First-principles data

We ran r2SCAN+rVV10 on NbV2O6(PO4) (space group P4/n) and found that its conventional cell volume is 331.8 Å³ and its number of formula units Z is 2.
We ran r2SCAN+U on Ba24Mn7NbO40 (space group I-4m2) and found that its conventional cell volume is 2517 Å³ and its number of atoms in the cell is 144.
We ran DFT-r2SCAN on CsPr5Ru9Ir3Si10Sb2 (space group Pmm2) and found that its cell volume (30 atoms) is 576.9 Å³.
We ran DFT-PBEsol on MnCd2S3 (space group I-4m2) and found that its unit cell volume is 274.9 Å³ and its number of formula units Z is 2.